Computed values

formula & space group & case & experiment & theory & result \\
\hline
BeHgZn2Te4 & I-4 & - & - & DFT-r2SCAN & lowest optical phonon at the zone centre (negative if imaginary) 43.40 cm⁻¹; mean lattice thermal conductivity at 300 K 3.196 W/(m K); lattice thermal conductivity across the c axis at 300 K 3.466 W/(m K); lattice thermal conductivity along the c axis at 300 K 2.654 W/(m K); mean lattice thermal conductivity at 300 K with a single isotope of each element 3.256 W/(m K) \\
ordered In0.8Al0.2As0.4Sb0.6 & Imm2 & - & - & PET-OMAD-S (machine-learned potential) & lowest optical phonon at the zone centre (negative if imaginary) 34.86 cm⁻¹; mean lattice thermal conductivity at 300 K 6.219 W/(m K); mean lattice thermal conductivity at 300 K with a single isotope of each element 6.234 W/(m K) \\
HfNiRhIn & F-43m & - & - & DFT-r2SCAN & lowest optical phonon at the zone centre (negative if imaginary) 123.1 cm⁻¹ \\
Sc4PdHg & P4/mmm & - & - & DFT-r2SCAN & lowest optical phonon at the zone centre (negative if imaginary) 60.56 cm⁻¹ \\
WMo3VC5 & Amm2 & - & - & PET-OMat-S (machine-learned potential) & lowest optical phonon at the zone centre (negative if imaginary) 109.8 cm⁻¹ \\
YNbN2 & P6_3/mmc & under biaxial strain of +4.5% in the (0001) plane, other dimensions fixed & - & DFT-PBEsol & lowest optical phonon at the zone centre (negative if imaginary) 100.5 cm⁻¹ \\
CaAuInGa & C2/m & at p = 1.5 GPa & - & DFT-PBEsol & lowest optical phonon at the zone centre (negative if imaginary) 65.88 cm⁻¹ \\
hexagonal Sb2Te & P-3m1 & -0.75% biaxial strain in the (10-10) plane & - & r2SCAN+D3(BJ) & lowest optical phonon at the zone centre (negative if imaginary) 25.62 cm⁻¹ \\
ordered MgSn0.5Ge0.5N2 & Pmn2_1 & ε_[100] = -0.5%, uniaxial & - & DFT-r2SCAN & lowest optical phonon at the zone centre (negative if imaginary) 106.7 cm⁻¹; mean electronic relative permittivity 5.107; long-wavelength refractive index (mean over directions) 2.260 \\
Pd3In & Pm-3m & - & - & optB86b-vdW & lowest optical phonon at the zone centre (negative if imaginary) 121.6 cm⁻¹ \\
infinite-layer SrCuO2 & P4/mmm & +6.75% shear deformation between [110] and [001] & - & DFT-r2SCAN & lowest optical phonon at the zone centre (negative if imaginary) 137.6 cm⁻¹ \\
Y2C3N6 & C2/m & - & - & SevenNet-0 (machine-learned potential) & lowest optical phonon at the zone centre (negative if imaginary) 99.80 cm⁻¹ \\
Pb5CdSe3Te3 & P3m1 & - & - & DFT-HSE06 & lowest optical phonon at the zone centre (negative if imaginary) 18.37 cm⁻¹ \\
LaAuSb2 & P4/nmm & - & - & PET-OMat-S (machine-learned potential) & lowest optical phonon at the zone centre (negative if imaginary) 37.01 cm⁻¹ \\
LuTaN2O & Ima2 & - & - & DFT-r2SCAN & lowest optical phonon at the zone centre (negative if imaginary) 70.74 cm⁻¹; mean electronic relative permittivity 8.704; long-wavelength refractive index (mean over directions) 2.950 \\
Cu2HgGeSTe2Se & Cm & - & - & DFT-HSE06 & lowest optical phonon at the zone centre (negative if imaginary) 24.95 cm⁻¹ \\
TiV2Ru & F-43m & at 9 GPa & - & N12 & lowest optical phonon at the zone centre (negative if imaginary) 236.2 cm⁻¹ \\
SrGa2 (strontium digallide) & P6/mmm & ε_[1-100] = +4.5%, uniaxial & - & DFT-r2SCAN & lowest optical phonon at the zone centre (negative if imaginary) 71.16 cm⁻¹ \\
HgBe3S3Se & R3m & - & - & DFT-PBEsol & lowest optical phonon at the zone centre (negative if imaginary) 35.99 cm⁻¹ \\
NaRbBi2Se4 & C2 & - & - & DFT-PBEsol & lowest optical phonon at the zone centre (negative if imaginary) 32.94 cm⁻¹ \\
ScNbS4 & P2/c & - & - & DFT-PBEsol & lowest optical phonon at the zone centre (negative if imaginary) 47.73 cm⁻¹ \\
MoO3 (molybdenum trioxide) & P6_3 & under biaxial strain of +2.4% in the (10-10) plane, other dimensions fixed & unstrained MoO3 (Pnma): electronic permittivity 5.7, refractive index 2.3 & DFT-PBEsol & lowest optical phonon at the zone centre (negative if imaginary) 144.2 cm⁻¹; mean electronic relative permittivity 6.088; long-wavelength refractive index (mean over directions) 2.467 \\
PtCu2Al & F-43m & - & - & vdW-DF-C09 & lowest optical phonon at the zone centre (negative if imaginary) 132.1 cm⁻¹ \\
Sr2YAuO6 & Fm-3m & - & - & MACE-MPA-0 (machine-learned potential) & lowest optical phonon at the zone centre (negative if imaginary) -160.0 cm⁻¹ \\
In3B2AsSb4 & R3m & - & - & DFT-PBEsol & lowest optical phonon at the zone centre (negative if imaginary) 22.45 cm⁻¹ \\
Cs2K2OCl2 & I4/mmm & - & - & SevenNet-l3i5 (machine-learned potential) & lowest optical phonon at the zone centre (negative if imaginary) 44.02 cm⁻¹ \\
ZrWTi2Si4 & Pm & - & - & PET-OMAD-S (machine-learned potential) & lowest optical phonon at the zone centre (negative if imaginary) 140.4 cm⁻¹ \\
HfSn2GeO8 & Cmmm & - & - & DFT-PBEsol & lowest optical phonon at the zone centre (negative if imaginary) 89.17 cm⁻¹; mean electronic relative permittivity 4.600; long-wavelength refractive index (mean over directions) 2.145 \\
ordered Ga0.2In0.8As0.6Sb0.4 & R3m & - & - & DFT-r2SCAN & lowest optical phonon at the zone centre (negative if imaginary) 28.33 cm⁻¹ \\
fluorite calcium fluoride & - & ε_[110] = +1.5%, uniaxial & unstrained CaF2 (Fm-3m): thermal conductivity 9.7 W/(m K) & DFT-PBEsol & lowest optical phonon at the zone centre (negative if imaginary) 233.8 cm⁻¹; mean lattice thermal conductivity at 300 K 7.950 W/(m K); mean lattice thermal conductivity at 300 K with a single isotope of each element 7.982 W/(m K) \\
ordered Sn0.5Ge0.5Se0.75Te0.25 & Pm & - & - & r2SCAN+rVV10 & lowest optical phonon at the zone centre (negative if imaginary) 32.08 cm⁻¹ \\
ordered Mg0.5Cd0.5SiP2 & I-4 & (001) biaxial strain, ε = +1.2% & - & HISS & lowest optical phonon at the zone centre (negative if imaginary) 100.2 cm⁻¹ \\